* RhGe₂ (Fm3̄m): WC cell volume (Z = 4) 204.1 Å³, volume per atom 17.01 Å³
* Ga4HfSe6 (R-3m): r2SCAN+D4 cell volume (hexagonal axes, 33 atoms) 829.9 Å³, volume per atom 25.15 Å³
* Cs2Ni(NO3)4 (P-1): r2SCAN+U cell volume 604.2 Å³, number of formula units Z 2, volume per atom 15.90 Å³
* SiO₂ (P6₄22): non-SCC DFTB (tight binding) cell volume (Z = 3) 117.2 Å³, volume per atom 13.02 Å³
* Ca3Zn2Sn3 (Cmcm): r2SCAN cell volume (32 atoms) 814.7 Å³
* TlHSe (Pm): r2SCAN+rVV10 cell volume 69.58 Å³, number of formula units Z 1, volume per atom 23.19 Å³
* HfNiGe (P6₃mc): r2SCAN+rVV10 cell volume (Z = 2) 92.03 Å³
* TiSiO₄ (I4₁md): PBEsol cell volume 218.3 Å³, number of formula units Z 4, volume per atom 9.095 Å³
* Y₃O₂ (R3̄m): r2SCAN cell volume (hexagonal axes) 269.7 Å³, number of atoms in the cell 15
* RhPt₉In₂ (P4/mmm): r2SCAN cell volume (12 atoms) 189.5 Å³
* Cu₂STe (I4̄2d): r2SCAN cell volume 331.8 Å³, number of formula units Z 4
* Ti₁₂Zn₂AlGa (Fm3̄): r2SCAN cell volume 1036 Å³, number of formula units Z 4
* InGaSe2 (Imm2): r2SCAN+D3(BJ) cell volume (32 atoms) 864.3 Å³, volume per atom 27.01 Å³
* CuGePTe (R3m): r2SCAN+rVV10 cell volume (hexagonal axes) 273.7 Å³, number of atoms in the cell 12
* HfTaC₂ (P4/nmm): PBEsol cell volume (8 atoms) 92.23 Å³
* Ba₂₄Ge₇WO₄₀ (I4̄m2): r2SCANh cell volume 2501 Å³, number of atoms in the cell 144
* Cu2S (C2/m): rVV10 cell volume 185.2 Å³, number of atoms in the cell 12
* WMo₃N₄ (P3m1): HISS+SOC (remark: doubtful: the cell isn't fully relaxed) cell volume 91.34 Å³, number of formula units Z 1
* PbSbO₂Cl (Cmcm): r2SCAN cell volume 379.7 Å³, number of formula units Z 4
* BaHfN₂ (P4/nmm): HSE06 cell volume (Z = 2) 143.0 Å³
* Cs2Sn3Se7 (C2): r2SCAN+rVV10 cell volume 812.4 Å³, number of formula units Z 2, volume per atom 33.85 Å³
* AgGa₂ (I4/mcm): r2SCAN cell volume 216.0 Å³, number of atoms in the cell 12
* matlockite-type BaFI: PBEsol+D3 cell volume (Z = 2) 163.9 Å³
* Ca2AuN (R3m): PET-MAD-S 1.6 (machine-learned potential) cell volume (hexagonal axes) 241.3 Å³, number of atoms in the cell 12